Calculated properties

[MACE-MPA-0 (machine-learned potential)] Mg2Zn2SnSiO8 [Imm2, orthorhombic]: unit-cell volume = 307.8 Å³, number of atoms in the cell = 28
[PBE+D3(BJ)] MgZnO2 [P3m1, trigonal]: unit-cell volume = 47.90 Å³, number of formula units Z = 1, volume per atom = 11.98 Å³
[PBE+U] Li2MnNiF7 [Imma, orthorhombic]: unit-cell volume (44 atoms) = 524.9 Å³, volume per atom = 11.93 Å³
[LAK] PbAlBHfSe6 [R3]: unit-cell volume (hexagonal axes) = 809.5 Å³, number of formula units Z = 3
[PBEsol] Rb2AgRhF6 [Fm-3m, cubic]: unit-cell volume = 644.1 Å³, number of atoms in the cell = 40
[r2SCAN] CaSmSi2 [Pmmn, orthorhombic]: unit-cell volume (Z = 2) = 187.0 Å³
[PW91] beta-Mg3As2 [P-3m1, trigonal]: unit-cell volume = 109.9 Å³, number of atoms in the cell = 5, volume per atom = 21.98 Å³
[r2SCAN] LiTaFe2Si2 [P-3m1, trigonal]: unit-cell volume (Z = 1) = 80.28 Å³